Tm2ZrNi2 in #58 by r2SCAN → unit cell volume 406.0 Å³, number of formula units Z 4, volume per atom 20.30 Å³